Simulation summary

Formula & Symmetry & Theory & Result \\
\hline
LiBeCl$_{3}$ & C2, No. 5 & DFT (r2SCAN) & density 1.92 g/cc; energy above the convex hull of competing phases 41 meV/atom; cohesion energy 3.64 eV atom⁻¹ \\
LaTa$_{2}$B$_{2}$C & I4/mmm, No. 139 & DFT (r2SCAN) & density 9.77 g/cc; energy above the convex hull of competing phases 453 meV/atom; cohesion energy 6.88 eV atom⁻¹; density of states at the Fermi level 0.45 per eV per atom \\